Calculated properties

crystal & space group & system & functional & result \\
\hline
tetragonal Ga$_{2}$Po$_{5}$ & No. 87 & - & r2SCAN+rVV10 shifted to the HSE06 gap & computed onset above band gap 0.03 eV; onset of direct absorption at 10 per μm 1.59 eV; direct absorption at 589 nm 62 per μm; efficiency of an ideal solar cell 0.5 μm thick by direct absorption 30.0 % \\
triclinic C$_{26}$H$_{24}$Br$_{2}$CoN$_{4}$O$_{8}$ & No. 2 & - & r2SCAN+rVV10 & quadrupole coupling size (Br) 547 MHz; highest NQR line (Br) 274 MHz \\
monoclinic Cl$_{8}$CuK$_{2}$U & No. 10 & - & r2SCAN+U & electron effective mass 3.50 electron masses \\
Li5Ni3N3 & P-62m & - & r2SCAN meta-GGA & mean Bader charge (Li) 0.87 e; mean Bader charge (Ni) 0.17 e; mean Bader charge (N) -1.63 e \\
tetragonal Br$_{5}$CoK$_{3}$ & No. 140 & - & r2SCAN+U+rVV10 & energy above hull 5 meV/atom; density 3.42 g/cm³ \\
monoclinic F$_{13}$Hf$_{2}$Na$_{5}$ & No. 12 & n-type carriers & r2SCAN + spin-orbit coupling & Seebeck coefficient at 300 K (doping 1e+18 per cm³) -434 μV/K; Seebeck coefficient at 300 K (doping 1e+19 per cm³) -240 μV/K; Seebeck coefficient at 300 K (doping 1e+20 per cm³) -90 μV/K; Seebeck coefficient at 300 K (doping 1e+21 per cm³) -88 μV/K \\
Tb2Al3Si2 & C2/m & (11-2) surface, ending in Si over Tb2Al3 & r2SCAN meta-GGA & surface energy 1.13 J/m² \\
tetragonal CGe$_{2}$Sc$_{2}$V$_{2}$ & No. 139 & - & r2SCAN meta-GGA & resistivity times mean free path along worst axis 35.8 ×10⁻¹⁶ Ω m² \\
YHf2Rh2 & I4/mmm & - & r2SCAN meta-GGA & field gradient Vzz (Y) 2.53 ×10²¹ V/m²; field gradient's asymmetry (Y) 0.00; field gradient Vzz (Hf) 18.1 ×10²¹ V/m²; field gradient's asymmetry (Hf) 0.00; quadrupole coupling size (Hf) 1475 MHz; highest NQR line (Hf) 316 MHz \\
triclinic Br$_{3}$CuIIn & No. 1 & - & r2SCAN+rVV10 & electron effective mass 0.41 electron masses \\
SnPb2TeO4Br2 & Amm2 & - & DFT (PBEsol) & hole mass (harmonic mean over directions) 0.951 m_e \\
monoclinic GaInSTe & No. 6 & ordered Pm structure with 100% unlike-atom pairs & HSE06+D3 & lattice constant a 6.896 Å; lattice constant b 3.965 Å; lattice constant c 8.763 Å; density 4.946 g/cm³; mean distance to the nearest neighbour 2.524 Å \\